Simulation summary

dipotassium tetrabromopalladate (space group I4/mmm) by PET-OMAD-S (machine-learned potential) → volume of the conventional unit cell 465.4 Å³, number of formula units Z 2
Ti6MnCo (space group Pmmm) by r2SCAN → volume of the conventional unit cell 120.3 Å³, number of formula units Z 1
intermetallic PtCu (space group C2) by PBEsol → volume of the conventional unit cell (Z = 6) 160.6 Å³, volume per atom 13.38 Å³
lithium titanium oxide (LiTi3O2) (space group P6_3/mmc) by r2SCAN → volume of the conventional unit cell (12 atoms) 142.4 Å³
intermetallic Rh4Ni (space group R-3m) by r2SCAN → volume of the conventional unit cell (hexagonal axes, 15 atoms) 198.3 Å³, volume per atom 13.22 Å³
nickel phosphide (NiP8) (space group P1) by r2SCAN → volume of the conventional unit cell 163.0 Å³, number of atoms in the cell 9
KYSiSe4 (space group P2_1) by r2SCAN+rVV10 → volume of the conventional unit cell (14 atoms) 383.7 Å³
thallium manganese bromide (Tl3MnBr6) (space group P-1) by r2SCAN+U+rVV10 → volume of the conventional unit cell 1255 Å³, number of atoms in the cell 40, volume per atom 31.37 Å³